Sc5VRu6 [No. 65] / r2SCAN meta-GGA / hull distance 2 meV per atom / crystal binding energy relative to isolated atoms 5.77 eV/atom / density of states at the Fermi level 0.65 per eV per atom / Sommerfeld constant without mass enhancement 18.2 mJ/(mol K²) / mass density 7.76 g/cm^3